When Pt4Cu2InGa (P4/mmm) is calculated with BEEF-vdW, the unit cell volume is 246.4 Å³ and the number of atoms in the cell is 16. We ran r2SCAN meta-GGA on Nb2PdSn2 (Pmna) and found that its volume of the unit cell (Z = 16) is 1578 Å³ and its volume per atom is 19.73 Å³. We ran DFT (PBE) on AgAuF8 (P-1) and found that its cell volume V (10 atoms) is 161.4 Å³. When BaTeP2O8 (C2/m) is calculated with AM05, the unit-cell volume is 364.4 Å³ and the number of formula units Z is 2. We ran r2SCANh on Sr2CuReO6 (I4/m) and found that its volume of the conventional unit cell is 250.4 Å³ and its number of atoms in the cell is 20. We ran DFT (PBEsol) on TaW3CN3 (P3m1) and found that its unit-cell volume is 82.59 Å³, its number of atoms in the cell is 8 and its volume per atom is 10.32 Å³. We ran MACE-MPA-0 (machine-learned potential) on NaCl-type CsF and found that its cell volume V (8 atoms) is 226.3 Å³. When WMnCrAl (F-43m) is calculated with r2SCAN meta-GGA, the unit cell volume (16 atoms) is 209.4 Å³ and the volume per atom is 13.09 Å³. When Sn2Ge5Si5 (P1) is calculated with DFT (PBEsol) (remark: doubtful: it relaxed to a cell whose proportions differ from the given one's by over 8%), the unit cell volume is 279.4 Å³, the number of formula units Z is 1 and the volume per atom is 23.28 Å³. When Th7As4O8 (P2/m) is calculated with r2SCAN meta-GGA, the cell volume (19 atoms) is 389.1 Å³. We ran DFT (PBEsol) on Ga2Al3PSb4 (R3m) and found that its volume of the conventional unit cell (hexagonal axes) is 813.6 Å³ and its number of formula units Z is 3. We ran r2SCAN+rVV10 on Fr2AgAsBr6 (P4mm) and found that its cell volume V (Z = 1) is 330.9 Å³. We ran DFT (PBEsol) on V4GaGeC2 (P-6m2) and found that its unit cell volume (8 atoms) is 92.40 Å³ and its volume per atom is 11.55 Å³. When Ag2AuCu5 (Cmmm) is calculated with DFT (PBEsol), the unit cell volume (Z = 2) is 217.3 Å³. We ran r2SCAN+rVV10 on Be(OH)2 (P212121) and found that its volume of the conventional unit cell (Z = 4) is 143.0 Å³. When Sn2SiGeO8 (Cmmm) is calculated with SevenNet-0 (machine-learned potential), the unit cell volume is 256.5 Å³ and the number of formula units Z is 2. We ran rVV10 on GeTe2 (P-3m1) and found that its conventional cell volume is 88.20 Å³ and its number of atoms in the cell is 3. When InScZnO4 (R3m) is calculated with DFT (PBEsol), the unit cell volume (hexagonal axes, 21 atoms) is 262.7 Å³ and the volume per atom is 12.51 Å³. We ran r2SCAN meta-GGA on Ag4Y3SbO4S4 (I4mm) and found that its cell volume is 543.9 Å³, its number of formula units Z is 2 and its volume per atom is 17.00 Å³. When TaNbMo2C3 (R3m) is calculated with HSE06 hybrid DFT, the cell volume V (hexagonal axes) is 244.4 Å³ and the number of atoms in the cell is 21. We ran r2SCAN+D3(BJ) on HfTiSn2C4 (P3m1) and found that its volume of the unit cell (8 atoms) is 121.5 Å³. We ran r2SCAN meta-GGA on SnPb3SeTe3 (R3m) and found that its volume of the unit cell (hexagonal axes) is 787.9 Å³ and its number of atoms in the cell is 24. When ZrZnSi (P-6m2) is calculated with DFT-LDA, the volume of the unit cell is 47.75 Å³, the number of formula units Z is 1 and the volume per atom is 15.92 Å³. We ran PET-OMat-S (machine-learned potential) on Ti5Co2 (C2/c) and found that its volume of the unit cell (Z = 4) is 431.8 Å³ and its volume per atom is 15.42 Å³. We ran r2SCAN+rVV10 on Nb2O3Br4 (C2) and found that its volume of the conventional unit cell is 431.8 Å³, its number of formula units Z is 2 and its volume per atom is 23.99 Å³. When Fr2Ga2As2O7 (Imm2) is calculated with r2SCAN meta-GGA, the cell volume V (Z = 2) is 522.1 Å³. We ran HSEsol on hcp Re (P63/mmc) and found that its unit cell volume (2 atoms) is 28.62 Å³. We ran DFT (PBEsol) on Fe (Fm-3m) (remark: doubtful) and found that its cell volume (4 atoms) is 39.38 Å³. We ran DFT (PBEsol) on Sc3Cu2Si4 (C2/m) and found that its cell volume (Z = 2) is 280.2 Å³. When MoAs2 (C2/m) is calculated with MACE-MPA-0 (machine-learned potential), the unit cell volume (12 atoms) is 205.6 Å³. When InSe (R3m) is calculated with CHGNet 0.3.0+D3(BJ) (machine-learned potential), the cell volume (hexagonal axes, 12 atoms) is 349.3 Å³ and the volume per atom is 29.11 Å³. We ran DFT (PBEsol) on Ba7Cu16AlO16 (I-42m) and found that its cell volume V is 1216 Å³ and its number of formula units Z is 2.